When MgHfF6 (No. 148) is calculated with r2SCAN+rVV10, the density is 4.86 g/cm³, the energy above competing phases is 12 meV/atom and the cohesive energy is 5.74 eV/atom.

We ran r2SCAN on LiGaW2O8 (No. 13) and found that its density is 7.39 g/cm³, its energy above competing phases is 7 meV/atom and its cohesive energy is 5.90 eV/atom.